DFT results

| Formula | Space group | Functional | Result |
|---|---|---|---|
| ordered Ta₁.₇₅Nb₀.₂₅Mo | I4/mmm | HSE03 | volume of the unit cell (24 atoms) 409.3 Å³; volume per atom 17.06 Å³ |
| ordered Ge₀.₈Si₀.₂ | I4̄m2 | GFN1-xTB (tight binding) | cell volume 477.0 Å³; number of atoms in the cell 20 |